With r²SCAN, we obtain for monoclinic Pt₂GaSi (P2₁/m) a unit cell volume (Z = 2) of 123.7 Å³.
Calculations on rhombohedral Pb₂SeTe (R-3m) with r²SCAN yield a cell volume V (hexagonal axes) of 384.9 Å³ and a number of atoms in the cell of 12.
With GGA-PBEsol, we obtain for monoclinic BaSrSb₄O₁₂ (P2/m) a volume of the unit cell of 274.6 Å³, a number of formula units Z of 1 and a volume per atom of 15.26 Å³.
Calculations on monoclinic Pd₂PtSn₄ (C2/m) with MACE-MPA-0 (machine-learned potential) yield a volume of the conventional unit cell (Z = 2) of 297.2 Å³.
With GGA-PBEsol, we obtain for tetragonal Hf₂Nb₂Rh (I4/mmm) a conventional cell volume of 178.2 Å³ and a number of atoms in the cell of 10.
With r²SCAN, we obtain for tetragonal Cs₂WO₄ (I-42d) a cell volume V of 635.3 Å³ and a number of atoms in the cell of 28.
With HSE, we obtain for trigonal SrGa₄As₄ (P-3m1) a cell volume of 215.4 Å³ and a number of atoms in the cell of 9.
With GGA-PBEsol, we obtain for rhombohedral Mg₂Hg₃STe₄ (R3m) a unit cell volume (hexagonal axes) of 963.8 Å³, a number of formula units Z of 3 and a volume per atom of 32.13 Å³.